Computed values

formula & space group & functional & calculated onset above band gap [eV] & onset of direct absorption at 10 per μm [eV] & direct absorption at 589 nm [per μm] & efficiency of an ideal solar cell 0.5 μm thick by direct absorption [%] \\
\hline
SiTeCl & C2/m & r²SCAN+rVV10 shifted to the HSE06 gap & 0.82 & 3.52 & 0.00 & 4.5 \\
HgNa$_3$F$_7$ & Cm, No. 8 & r²SCAN shifted to the HSE06 gap & 0.29 & 1.17 & 2.6 & 22.2 \\